Calculated properties

r²SCAN+SOC gives C12H12CdCl2N2 (C2/c) a r²SCAN energy gap with spin-orbit interaction of 3.02 eV.
r²SCAN+SOC gives C16H13ClFN3O2S (P-1, triclinic) a r²SCAN energy gap with spin-orbit interaction of 1.97 eV.
r²SCAN+SOC predicts that RbAuSe (Cmcm, orthorhombic) has a r²SCAN energy gap with spin-orbit interaction of 2.05 eV.
r²SCAN+SOC gives Cs6ZnCl8 (R-3, rhombohedral) a r²SCAN energy gap with spin-orbit interaction of 5.01 eV.